r2SCAN+rVV10 predicts that monoclinic Cs2HgSnI4 [#12] has a unit cell volume (Z = 2) of 706.1 Å³ and a volume per atom of 44.13 Å³.
PBEsol gives TaMn2In [P4/mmm] a unit cell volume of 59.29 Å³, a number of atoms in the cell of 4 and a volume per atom of 14.82 Å³.
MACE-MPA-0+D3(BJ) (machine-learned potential) gives triclinic In2PO5 [#2] a unit cell volume of 204.9 Å³ and a number of atoms in the cell of 16.
RPBE predicts that trigonal lanthanum lutetium oxide (LaLuO3) [#156] has a unit cell volume (Z = 1) of 76.73 Å³.